crystal & space group & system & method & calculated band gap [eV] & measured \\
\hline
YCuSnTe2Se & Cmcm & - & HSE06 & 1.48 & - \\
BaSr2Mn2O8 & R3m & - & HSE06 & 3.40 & - \\
AuAs$_2$ & C2/c, monoclinic & - & r2SCAN & 0.00 & - \\
NaMnTiS4 & P2/m & - & r2SCAN & 0.00 & - \\
PuSbCl$_6$ & R-3, rhombohedral & - & r2SCAN+rVV10 & 0.98 & - \\
Zn$_2$SnSe$_4$ & I-42m, tetragonal & - & HSE06 & 1.95 & - \\
CsMg3CdP3 & Pmm2 & - & HSE06 & 1.95 & - \\
Ti3Mo3Al2 & R32 & - & HISS & 0.00 & - \\
TiMoB$_2$C & R3m, rhombohedral & - & PBEsol & 0.00 & - \\
Ba(N$_3$)Cl & P2$_1$/m, monoclinic & - & HSE06 & 5.36 & - \\
CaCoIrB$_2$ & I-4m2, tetragonal & - & r2SCAN & 0.00 & - \\
Sr2Au5Al3 & Ibam & - & r2SCAN & 0.00 & - \\
KClF$_2$ & R-3m, rhombohedral & - & DD-RSH-CAM & 9.16 & - \\
Cu$_4$MnTe$_4$ & I-42m, tetragonal & - & HSE06 & 0.00 & - \\
Te$_3$Br & P-1, triclinic & - & HSE06 & 1.21 & - \\
AlC & C2/m & - & r2SCAN+rVV10 & 0.00 & - \\
CdAu2Sn & Pm & - & HSE12 & 0.00 & - \\
Hg$_3$Te$_2$F$_2$ & I2$_1$3, cubic & - & HSE06 & 2.66 & - \\
Co5In2Ni & R3m & +2% biaxial strain in the (10-10) plane & PBEsol+DMFT & 0.00 & - \\
WSeCl4 & P-1 & on the lattice of WSCl4 & DD-r2SCANH & 2.97 & - \\
aluminum arsenide & - & +1% biaxial strain in the (111) plane & PBEsol+D4 & 1.25 & unstrained AlAs (F-43m): band gap = 2.16 eV (approximate) \\
Ni$_2$AuCuSn$_4$ & P312, trigonal & - & HSE12s & 0.00 & - \\
TiNiIrAl & F-43m & at 8 GPa & HSE06 & 0.00 & - \\
Ga$_2$Se$_2$S & Cm, monoclinic & - & HSE06+D3(BJ) & 1.90 & - \\
TaMoC$_2$ & P-6m2, hexagonal & 1 + 1 superlattice & HSE06 & 0.00 & - \\
Pd9Cu2Te & P4/mmm & - & HSE06 & 0.00 & - \\
Cs$_2$TaCl$_6$ & Fm-3m, cubic & - & HSE06 & 1.36 & - \\
Ir2Co3PtAl2 & Pmmm & -0.5% biaxial strain in the (001) plane & HSE06 & 0.00 & - \\
Na$_2$OsO$_4$ & P-62m, hexagonal & - & r2SCAN+rVV10 & 0.50 & - \\
B$_3$PAsSb & Cm, monoclinic & -0.8% uniaxial strain along [100] & DD-RSH-CAM & 1.32 & - \\
BaSr3O4 & Pm-3m & +2% biaxial strain in the (001) plane, other dimensions held & r2SCAN & 2.90 & - \\
Y$_5$NS$_4$ & I4/mmm, tetragonal & - & HSE06 & 0.00 & - \\